Pb2Bi2Te2Se3 (space group P-3m1), scheme: MBD-FI, parts: layers by HSE06+TS (on r2SCAN+rVV10's structures) -> exfoliation energy per unit area (HSE06+TS-vdW) 16.2 meV/Å^2